Calculated properties

Formula & Space group & Method & Result & experiment \\
\hline
MoCr$_7$ & #166 & DFT (r2SCAN) & energy above the convex hull 57 meV per atom; E$_{coh}$ 3.70 eV atom⁻¹; Fermi-level density of states 0.15 per eV per atom; bare electronic specific heat coefficient γ 2.80 mJ/(mol K²); mass density 7.16 g/cm3 & - \\
MoAs$_2$ & #12 & DFT (r2SCAN) & energy above the convex hull 0.0 meV per atom; E$_{coh}$ 4.06 eV atom⁻¹; Fermi-level density of states 0.32 per eV per atom; bare electronic specific heat coefficient γ 2.22 mJ/(mol K²); mass density 8.02 g/cm3 & - \\
HfOs & Pm-3m & DFT (r2SCAN) & energy above the convex hull 0.0 meV per atom; E$_{coh}$ 8.01 eV atom⁻¹; Fermi-level density of states 0.13 per eV per atom; bare electronic specific heat coefficient γ 0.62 mJ/(mol K²); mass density 17.93 g/cm3; spin-orbit-corrected formation energy per atom -0.779 eV atom⁻¹ & formation enthalpy -93.4 kJ/mol \\
La$_3$Co$_4$Ga$_4$ & #217 & DFT (r2SCAN) & energy above the convex hull 81 meV per atom; E$_{coh}$ 4.22 eV atom⁻¹; Fermi-level density of states 0.61 per eV per atom; bare electronic specific heat coefficient γ 15.8 mJ/(mol K²); mass density 7.35 g/cm3 & - \\